Calculated properties

HSE06 hybrid DFT predicts that zirconium on the gallium site neighboring sulfur on the oxygen site (ZrGa–SO) in β-gallium sesquioxide has a binding energy E_b for Fermi level in the middle of the gap (positive = bound) of -0.56 eV, a binding energy E_b for Fermi level at the conduction band minimum (positive = bound) of -0.56 eV and a binding energy E_b for neutral defects (positive = bound) of -0.56 eV.
HSE06 hybrid DFT gives lithium on the aluminum site neighboring lithium on the aluminum site (LiAl–LiAl) in w-aluminium nitride (remark: Li_Al–Li_Al can rearrange into a lower defect) a binding energy E_b for Li_Al⁻¹ + Li_Al⁰ → (Li_Al–Li_Al)⁻¹ (positive = bound) of 0.46 eV, a binding energy E_b for Li_Al⁻¹ + Li_Al⁻¹ → (Li_Al–Li_Al)⁻² (positive = bound) of -0.17 eV and a binding energy E_b for Li_Al⁻² + Li_Al⁻¹ → (Li_Al–Li_Al)⁻³ (positive = bound) of -0.55 eV.
PBE0 predicts that a vacancy of Zn next to a vacancy of Zn in wurtzite ZnO [P63mc] (remark: the host may rearrange around v_Zn–v_Zn(-1)) has a binding energy E_b for V_Zn⁻¹ + V_Zn⁰ → (V_Zn–V_Zn)⁻¹ (positive = bound) of 1.42 eV.
HSE06 hybrid DFT gives a tungsten–sulfur divacancy (VW–VS) in 2H-tungsten(IV) sulfide [#194] (remark: a lower state of v_S–v_W(-1) may be missing) a binding energy E_b for V_S⁰ + V_W⁻¹ → (V_S–V_W)⁻¹ (positive = bound) of 2.06 eV.
HSE06 hybrid DFT predicts that silicon on the lanthanum site neighboring silicon on the lanthanum site (SiLa–SiLa) in hexagonal lanthanum sesquioxide (remark: the host may rearrange around Si_La–Si_La(-2)) has a binding energy E_b for Fermi level at the conduction band minimum (positive = bound) of 0.88 eV.
PBE0 gives Al on Sn's site next to a vacancy of O in rutile SnO2 [P42/mnm] a binding energy E_b for Al_Sn⁰ + V_O⁺² → (Al_Sn–V_O)⁺² (positive = bound) of 0.79 eV and a binding energy E_b for Al_Sn⁻¹ + V_O⁺² → (Al_Sn–V_O)⁺¹ (positive = bound) of 1.46 eV.
HSE06 hybrid DFT predicts that C on Al's site next to interstitial H in α-Al2O3 [R-3c] (remark: C_Al–H_i(-4) can rearrange into a lower defect; some electrons of C_Al–H_i(-4) may be the host's own; C_Al–H_i(-4) may not be converged; the host may rearrange around C_Al(-3)) has a binding energy E_b for Fermi level at the conduction band minimum (positive = bound) of 2.04 eV.
HSE06 hybrid DFT gives tin on the hafnium site neighboring lanthanum on the hafnium site (SnHf–LaHf) in m-hafnium(IV) oxide a binding energy E_b for Fermi level in the middle of the gap (positive = bound) of 0.21 eV, a binding energy E_b for Fermi level at the conduction band minimum (positive = bound) of -0.14 eV and a binding energy E_b for neutral defects (positive = bound) of 0.44 eV.
PBE0 predicts that a missing hafnium atom neighboring a silicon-on-hafnium antisite defect (VHf–SiHf) in HfSiO4 (hafnium(IV) silicate) [#141] (remark: Si_Hf–v_Hf(-4) may not be converged; v_Hf(-4) may not be converged) has a binding energy E_b for Si_Hf⁰ + V_Hf⁻⁴ → (Si_Hf–V_Hf)⁻⁴ (positive = bound) of 3.29 eV.
HSE06 hybrid DFT gives magnesium on the silicon site neighboring boron on the silicon site (MgSi–BSi) in 4H-carborundum [#186] (remark: B_Si–Mg_Si can rearrange into a lower defect) a binding energy E_b for Fermi level at the valence band maximum (positive = bound) of 0.74 eV, a binding energy E_b for Fermi level in the middle of the gap (positive = bound) of -0.39 eV, a binding energy E_b for Fermi level at the conduction band minimum (positive = bound) of -0.91 eV and a binding energy E_b for neutral defects (positive = bound) of 0.75 eV.
r2SCAN meta-GGA predicts that Ga on Ge's site next to Ga on Ge's site in rutile GeO2 [P42/mnm] has a binding energy E_b for Ga_Ge⁻¹ + Ga_Ge⁻¹ → (Ga_Ge–Ga_Ge)⁻² (positive = bound) of -0.37 eV.
r2SCAN meta-GGA gives a silicon interstitial neighboring a substitutional arsenic dopant (Si_i–As_Si) in c-elemental silicon (remark: As_Si–Si_i(0) has rearranged away from the named sites) a binding energy E_b for As_Si⁺¹ + Si_i⁻¹ → (As_Si–Si_i)⁰ (positive = bound) of 0.90 eV.
HSE06 hybrid DFT predicts that a silicon–germanium divacancy (VSi–VGe) in zincblende SiGe (long-range-ordered alloy) (remark: v_Ge–v_Si(0) can rearrange into a lower defect; v_Ge–v_Si can rearrange into a lower defect; v_Ge(0) can rearrange into a lower defect) has a binding energy E_b for neutral defects (positive = bound) of 1.94 eV.
PBE0 gives Al on Zr's site next to Ge on Zr's site in monoclinic ZrO2 [P21/c] a binding energy E_b for Al_Zr⁰ + Ge_Zr⁰ → (Al_Zr–Ge_Zr)⁰ (positive = bound) of 0.42 eV, a binding energy E_b for Al_Zr⁻¹ + Ge_Zr⁰ → (Al_Zr–Ge_Zr)⁻¹ (positive = bound) of 0.29 eV and a binding energy E_b for Al_Zr⁻¹ + Ge_Zr⁻² → (Al_Zr–Ge_Zr)⁻³ (positive = bound) of 0.05 eV.
HSE06 hybrid DFT gives a gallium interstitial neighboring cadmium on the gallium site (Ga_i–Cd_Ga) in wurtzite gallium mononitride [#186] a binding energy E_b for Fermi level at the valence band maximum (positive = bound) of 1.93 eV, a binding energy E_b for Fermi level in the middle of the gap (positive = bound) of 2.40 eV, a binding energy E_b for Fermi level at the conduction band minimum (positive = bound) of 0.94 eV and a binding energy E_b for neutral defects (positive = bound) of 3.67 eV.
r2SCAN meta-GGA predicts that an oxygen–aluminum divacancy (VO–VAl) in rhombohedral lanthanum aluminium oxide [#167] (remark: the host may rearrange around v_Al–v_O(+2); a level of v_Al–v_O may be missing) has a binding energy E_b for V_Al⁰ + V_O⁺² → (V_Al–V_O)⁺² (positive = bound) of 1.66 eV.
HSE06 hybrid DFT gives a missing tellurium atom neighboring phosphorus on the tellurium site (VTe–PTe) in zincblende cadmium(II) telluride [#216] a binding energy E_b for P_Te⁻¹ + V_Te⁺² → (P_Te–V_Te)⁺¹ (positive = bound) of 0.63 eV.
HSE06 hybrid DFT gives a missing hafnium atom neighboring tungsten on the hafnium site (VHf–WHf) in HfZrO4 (hafnium zirconate) [#7] (long-range-ordered alloy) (remark: the host may rearrange around W_Hf–v_Hf(+1); W_Hf–v_Hf can rearrange into a lower defect; v_Hf(0) can rearrange into a lower defect; the host may rearrange around v_Hf(0); v_Hf can rearrange into a lower defect; a level of W_Hf–v_Hf may be missing) a binding energy E_b for Fermi level at the host's own trapped hole's level (positive = bound) of -0.34 eV.
HSE06 hybrid DFT predicts that phosphorus on the silicon site neighboring boron on the silicon site (PSi–BSi) in low quartz (silicon(IV) oxide) has a binding energy E_b for Fermi level at the valence band maximum (positive = bound) of -0.07 eV, a binding energy E_b for Fermi level in the middle of the gap (positive = bound) of 1.35 eV and a binding energy E_b for neutral defects (positive = bound) of 5.85 eV.
PBE0 gives F on O's site next to W on In's site in InGaZnO4 [P2/m] (an ordered alloy) a binding energy E_b for F_O⁺¹ + W_In⁺² → (F_O–W_In)⁺³ (positive = bound) of -0.54 eV and a binding energy E_b for F_O⁺¹ + W_In⁺¹ → (F_O–W_In)⁺² (positive = bound) of -0.37 eV.
HSE06 hybrid DFT predicts that a substitutional silicon dopant neighboring a substitutional bismuth dopant (SiGe–BiGe) in alpha-germanium has a binding energy E_b for Bi_Ge⁺¹ + Si_Ge⁰ → (Bi_Ge–Si_Ge)⁺¹ (positive = bound) of -0.03 eV.
HSE06 hybrid DFT predicts that Cd on In's site next to Zn on In's site in zinc-blende InP [F-43m] (remark: Cd_In–Zn_In(-1) may not be converged) has a binding energy E_b for Cd_In⁻¹ + Zn_In⁻¹ + h⁺ → (Cd_In–Zn_In)⁻¹ (positive = bound) of 0.03 eV.
HSE06 hybrid DFT gives silicon on the scandium site neighboring magnesium on the scandium site (SiSc–MgSc) in bixbyite scandium sesquioxide (remark: the host may rearrange around Mg_Sc(+1)) a binding energy E_b for Mg_Sc⁺¹ + Si_Sc⁺¹ → (Mg_Sc–Si_Sc)⁺² (positive = bound) of 0.81 eV.
HSE06 hybrid DFT predicts that tellurium on the arsenic site neighboring sulfur on the arsenic site (TeAs–SAs) in CuAu-I ordered InGaAs2 (long-range-ordered alloy) has a binding energy E_b for S_As⁺¹ + Te_As⁺¹ → (S_As–Te_As)⁺² (positive = bound) of -0.24 eV.
PBE0 gives C on Si's site next to Mg on Si's site in beta-Si3N4 [P63/m] (remark: the host may rearrange around C_Si–Mg_Si(+1)) a binding energy E_b for C_Si⁺¹ + Mg_Si⁰ → (C_Si–Mg_Si)⁺¹ (positive = bound) of 2.89 eV.
HSE06 hybrid DFT gives Mg on Cu's site next to Zn on Cu's site in Cu2O [Pn-3m] (remark: the host may rearrange around Mg_Cu–Zn_Cu(0); the host may rearrange around Mg_Cu(-1)) a binding energy E_b for Fermi level at the conduction band minimum (positive = bound) of 1.09 eV.
HSE06 hybrid DFT predicts that hafnium on the indium site neighboring carbon on the oxygen site (HfIn–CO) in cubic diindium trioxide (remark: C_O–Hf_In(+7) may not be converged; C_O(+6) may not be converged) has a binding energy E_b for Fermi level at the host's own trapped hole's level (positive = bound) of -2.37 eV.
HSE06 hybrid DFT predicts that B on C's site next to a vacancy of C in C [Fd-3m] (remark: B_C–v_C(-3) may not be converged) has a binding energy E_b for B_C⁻¹ + V_C⁻² → (B_C–V_C)⁻³ (positive = bound) of -1.00 eV.
HSE06 hybrid DFT predicts that a missing oxygen atom neighboring yttrium on the zirconium site (VO–YZr) in zircon-type ZrSiO4 has a binding energy E_b for Fermi level at the valence band maximum (positive = bound) of 0.54 eV, a binding energy E_b for Fermi level in the middle of the gap (positive = bound) of 0.86 eV, a binding energy E_b for Fermi level at the host's own trapped electron's level (positive = bound) of -0.63 eV and a binding energy E_b for neutral defects (positive = bound) of 3.36 eV.
r2SCAN meta-GGA predicts that interstitial hydrogen neighboring an arsenic-on-gallium antisite defect (H_i–As_Ga) in cubic gallium monoarsenide has a binding energy E_b for As_Ga⁰ + H_i⁺¹ → (As_Ga–H_i)⁺¹ (positive = bound) of 1.27 eV and a binding energy E_b for As_Ga⁰ + H_i⁻¹ → (As_Ga–H_i)⁻¹ (positive = bound) of 0.99 eV.